Compound  Functional  Remark  Result
Al0.54Si0.46O0.709N0.681 glass  r2SCAN+rVV10  a learned potential made the glass; this method failed its lab check; its conductivities tend to be low  AF thermal conductivity at 100 K 0.502 W/(m·K); AF thermal conductivity at 150 K 0.794 W/(m·K); AF thermal conductivity at 200 K 1.02 W/(m·K); AF thermal conductivity at 250 K 1.18 W/(m·K); AF thermal conductivity at 400 K 1.46 W/(m·K); AF thermal conductivity at 500 K 1.56 W/(m·K)
90HfO2–10BaO glass (mol%)  r2SCAN+rVV10  a learned potential made the glass; this method failed its lab check; its conductivities tend to be low  AF thermal conductivity at 100 K 0.394 W/(m·K); AF thermal conductivity at 150 K 0.532 W/(m·K); AF thermal conductivity at 200 K 0.638 W/(m·K); AF thermal conductivity at 250 K 0.714 W/(m·K); AF thermal conductivity at 400 K 0.838 W/(m·K); AF thermal conductivity at 500 K 0.877 W/(m·K)
amorphous Si67La20Al13 oxide  r2SCAN+rVV10  a learned potential made the glass; this method failed its lab check; its conductivities tend to be low  AF thermal conductivity at 600 K 0.886 W/(m·K)
Si0.93Ca0.07O0.75N0.78 glass  r2SCAN+rVV10  a learned potential made the glass; this method failed its lab check; its conductivities tend to be low  AF thermal conductivity at 100 K 0.434 W/(m·K); AF thermal conductivity at 150 K 0.662 W/(m·K); AF thermal conductivity at 200 K 0.832 W/(m·K); AF thermal conductivity at 250 K 0.959 W/(m·K); AF thermal conductivity at 400 K 1.19 W/(m·K); AF thermal conductivity at 500 K 1.27 W/(m·K)
75ZnO–25HfO2 glass (mol%)  r2SCAN+rVV10  a learned potential made the glass; this method failed its lab check; its conductivities tend to be low  AF thermal conductivity at 100 K 0.439 W/(m·K); AF thermal conductivity at 150 K 0.574 W/(m·K); AF thermal conductivity at 200 K 0.669 W/(m·K); AF thermal conductivity at 250 K 0.735 W/(m·K); AF thermal conductivity at 400 K 0.836 W/(m·K); AF thermal conductivity at 500 K 0.866 W/(m·K)
amorphous Zr65Ta29Hf6 oxide  r2SCAN+rVV10  a learned potential made the glass; this method failed its lab check; its conductivities tend to be low  AF thermal conductivity at 600 K 1.06 W/(m·K)
amorphous Hf44Ba27Si20Al9 oxide  r2SCAN+rVV10  a learned potential made the glass; this method failed its lab check; its conductivities tend to be low  AF thermal conductivity at 100 K 0.302 W/(m·K); AF thermal conductivity at 150 K 0.389 W/(m·K); AF thermal conductivity at 200 K 0.453 W/(m·K); AF thermal conductivity at 250 K 0.498 W/(m·K); AF thermal conductivity at 400 K 0.574 W/(m·K); AF thermal conductivity at 500 K 0.598 W/(m·K)
amorphous As33Te67  r2SCAN+rVV10  a learned potential made the glass; this method failed its lab check; its conductivities tend to be low  AF thermal conductivity at 100 K 0.130 W/(m·K); AF thermal conductivity at 150 K 0.134 W/(m·K); AF thermal conductivity at 200 K 0.136 W/(m·K); AF thermal conductivity at 250 K 0.137 W/(m·K); AF thermal conductivity at 400 K 0.138 W/(m·K); AF thermal conductivity at 500 K 0.138 W/(m·K)
40.1Ta2O5–39.4HfO2–14.6ZrO2–5.8Nb2O5 glass (mol%)  r2SCAN+rVV10  a learned potential made the glass; this method failed its lab check; its conductivities tend to be low  AF thermal conductivity at 100 K 0.365 W/(m·K); AF thermal conductivity at 150 K 0.494 W/(m·K); AF thermal conductivity at 200 K 0.590 W/(m·K); AF thermal conductivity at 250 K 0.661 W/(m·K); AF thermal conductivity at 400 K 0.784 W/(m·K); AF thermal conductivity at 500 K 0.824 W/(m·K)
amorphous Zn63Ga22Si15 oxide  r2SCAN+rVV10  a learned potential made the glass; this method failed its lab check; its conductivities tend to be low  AF thermal conductivity at 600 K 0.788 W/(m·K)
55HfO2–45ZrO2 glass (mol%)  r2SCAN+rVV10  a learned potential made the glass; this method failed its lab check; its conductivities tend to be low  AF thermal conductivity at 600 K 1.03 W/(m·K)
Ge23Sb11Se42S24 glass  r2SCAN+rVV10  a learned potential made the glass; this method failed its lab check; its conductivities tend to be low  AF thermal conductivity at 100 K 0.131 W/(m·K); AF thermal conductivity at 150 K 0.141 W/(m·K); AF thermal conductivity at 200 K 0.146 W/(m·K); AF thermal conductivity at 250 K 0.148 W/(m·K); AF thermal conductivity at 400 K 0.151 W/(m·K); AF thermal conductivity at 500 K 0.152 W/(m·K)
amorphous B70Si16Al14 oxide  r2SCAN+rVV10  a learned potential made the glass; the cells have voids; this method failed its lab check; its conductivities tend to be low  AF thermal conductivity at 600 K 0.879 W/(m·K)
52.7B2O3–47.3CaO glass (mol%)  r2SCAN+rVV10  a learned potential made the glass; this method failed its lab check; its conductivities tend to be low  AF thermal conductivity at 100 K 0.411 W/(m·K); AF thermal conductivity at 150 K 0.538 W/(m·K); AF thermal conductivity at 200 K 0.622 W/(m·K); AF thermal conductivity at 250 K 0.683 W/(m·K); AF thermal conductivity at 400 K 0.802 W/(m·K); AF thermal conductivity at 500 K 0.852 W/(m·K)
Ge49Sb19Te32 glass  r2SCAN+rVV10  a learned potential made the glass; this method failed its lab check; its conductivities tend to be low  AF thermal conductivity at 100 K 0.166 W/(m·K); AF thermal conductivity at 150 K 0.175 W/(m·K); AF thermal conductivity at 200 K 0.179 W/(m·K); AF thermal conductivity at 250 K 0.180 W/(m·K); AF thermal conductivity at 400 K 0.182 W/(m·K); AF thermal conductivity at 500 K 0.183 W/(m·K)
57.5Ta2O5–29.9TiO2–12.6ZrO2 glass (mol%)  r2SCAN+rVV10  a learned potential made the glass; this method failed its lab check; its conductivities tend to be low  AF thermal conductivity at 600 K 0.857 W/(m·K)